La₂Au₄ZnAl₃ in P-4m2 / r2SCAN / bulk modulus: 101 GPa
CuI₂Br in P2₁/m / r2SCAN / bulk modulus: 15 GPa